Computed values

| Crystal | Space group | Theory | Remark | Result |
|---|---|---|---|---|
| Rb2Pu2ZrS6 | C2/m | r²SCAN+rVV10 shifted to the HSE06 gap | - | calculated onset above band gap 0.16 eV; onset of direct absorption at 10 per μm 2.84 eV; direct absorption at 589 nm 0.00 per μm; efficiency of an ideal solar cell 0.5 μm thick by direct absorption 14.5 % |
| Tl2CeNdS4 | P2/m | r²SCAN+rVV10 shifted to the HSE06 gap | 4f levels left out | calculated onset above band gap 0.35 eV; onset of direct absorption at 10 per μm 4.73 eV; direct absorption at 589 nm 0.00 per μm; efficiency of an ideal solar cell 0.5 μm thick by direct absorption 6.3 % |
| Rb2ZnPu3O12 | R-3m | r²SCAN shifted to the HSE06 gap | - | calculated onset above band gap 0.04 eV; onset of direct absorption at 10 per μm 2.70 eV; direct absorption at 589 nm 0.00 per μm; efficiency of an ideal solar cell 0.5 μm thick by direct absorption 8.6 % |
| Na2LiInP2 | Ibam | r²SCAN shifted to the HSE06 gap | - | calculated onset above band gap 0.17 eV; onset of direct absorption at 10 per μm 2.63 eV; direct absorption at 589 nm 2.3 per μm; efficiency of an ideal solar cell 0.5 μm thick by direct absorption 22.0 % |
| Mn3GeS7 | P1 | r²SCAN+rVV10 shifted to the HSE06 gap | - | calculated onset above band gap 0.40 eV; onset of direct absorption at 10 per μm 1.62 eV; direct absorption at 589 nm 12 per μm; efficiency of an ideal solar cell 0.5 μm thick by direct absorption 21.0 % |
| NaICl3 | C2/m | r²SCAN+rVV10 shifted to the HSE06 gap | - | calculated onset above band gap 0.15 eV; onset of direct absorption at 10 per μm 2.18 eV; efficiency of an ideal solar cell 0.5 μm thick by direct absorption 19.5 % |
| ordered Mg0.5Hg0.5SnAs2 | I-4 | r²SCAN+rVV10 shifted to the HSE06 gap | - | calculated onset above band gap 0.09 eV; onset of direct absorption at 10 per μm 1.78 eV; direct absorption at 589 nm 36 per μm; efficiency of an ideal solar cell 0.5 μm thick by direct absorption 11.7 % |
| KLi2Cu3As2 | R-3m | r²SCAN shifted to the HSE06 gap | - | calculated onset above band gap 0.07 eV; onset of direct absorption at 10 per μm 1.69 eV; direct absorption at 589 nm 70 per μm; efficiency of an ideal solar cell 0.5 μm thick by direct absorption 25.4 % |
| Li4BiNiO6 | C2 | r²SCAN+U shifted to the HSE06 gap | - | calculated onset above band gap 0.13 eV; onset of direct absorption at 10 per μm 3.38 eV; direct absorption at 589 nm 0.00 per μm; efficiency of an ideal solar cell 0.5 μm thick by direct absorption 7.2 % |
| PbCu2SiS4 | P3221 | r²SCAN shifted to the HSE06 gap | - | calculated onset above band gap 0.30 eV; onset of direct absorption at 10 per μm 3.06 eV; direct absorption at 589 nm 0.00 per μm; efficiency of an ideal solar cell 0.5 μm thick by direct absorption 9.4 % |
| Ba2YGaS5 | Cmc21 | r²SCAN+rVV10 shifted to the HSE06 gap | - | calculated onset above band gap 0.18 eV; onset of direct absorption at 10 per μm 4.21 eV; direct absorption at 589 nm 0.00 per μm; efficiency of an ideal solar cell 0.5 μm thick by direct absorption 6.8 % |
| ZnInMoO4 | Imma | r²SCAN+U shifted to the HSE06 gap | - | calculated onset above band gap 1.18 eV; onset of direct absorption at 10 per μm 3.92 eV; direct absorption at 589 nm 0.060 per μm; efficiency of an ideal solar cell 0.5 μm thick by direct absorption 6.2 % |
| Rb7Au5O2 | Immm | r²SCAN shifted to the HSE06 gap | - | calculated onset above band gap 0.71 eV; onset of direct absorption at 10 per μm 3.62 eV; direct absorption at 589 nm 0.87 per μm; efficiency of an ideal solar cell 0.5 μm thick by direct absorption 15.1 % |
| K2Hg3Te2 | C2/m | r²SCAN+rVV10 shifted to the HSE06 gap | - | calculated onset above band gap 0.19 eV; onset of direct absorption at 10 per μm 1.43 eV; direct absorption at 589 nm 20 per μm; efficiency of an ideal solar cell 0.5 μm thick by direct absorption 15.0 % |
| Cs5AuO2(CO3) | Pmm2 | r²SCAN+rVV10 shifted to the HSE06 gap | - | calculated onset above band gap 0.64 eV; onset of direct absorption at 10 per μm 5.16 eV; direct absorption at 589 nm 0.00 per μm; efficiency of an ideal solar cell 0.5 μm thick by direct absorption 4.3 % |
| LaFe2PaO8 | I-4m2 | r²SCAN+U shifted to the HSE06 gap | - | calculated onset above band gap 0.37 eV; onset of direct absorption at 10 per μm 2.31 eV; direct absorption at 589 nm 0.36 per μm; efficiency of an ideal solar cell 0.5 μm thick by direct absorption 16.0 % |
| BaYAgTe2S | Cmcm | r²SCAN+rVV10 shifted to the HSE06 gap | - | calculated onset above band gap 0.57 eV; onset of direct absorption at 10 per μm 3.18 eV; direct absorption at 589 nm 0.60 per μm; efficiency of an ideal solar cell 0.5 μm thick by direct absorption 13.2 % |
| BaMg2F7 | Cmmm | r²SCAN shifted to the HSE06 gap | - | calculated onset above band gap 0.02 eV; onset of direct absorption at 10 per μm 1.93 eV; direct absorption at 589 nm 15 per μm; efficiency of an ideal solar cell 0.5 μm thick by direct absorption 25.7 % |
| Tl3Sc2VS6 | C2/m | r²SCAN shifted to the HSE06 gap | - | calculated onset above band gap 0.26 eV; onset of direct absorption at 10 per μm 3.19 eV; direct absorption at 589 nm 1.4 per μm; efficiency of an ideal solar cell 0.5 μm thick by direct absorption 23.0 % |
| Ag2HgNpO6 | P-1 | r²SCAN shifted to the HSE06 gap | - | calculated onset above band gap 0.13 eV; onset of direct absorption at 10 per μm 0.94 eV; direct absorption at 589 nm 14 per μm; efficiency of an ideal solar cell 0.5 μm thick by direct absorption 23.7 % |
| C7H10N6O8S | P-1 | r²SCAN+rVV10 shifted to the HSE06 gap | - | calculated onset above band gap 0.06 eV; onset of direct absorption at 10 per μm 2.95 eV; direct absorption at 589 nm 0.00 per μm; efficiency of an ideal solar cell 0.5 μm thick by direct absorption 8.7 % |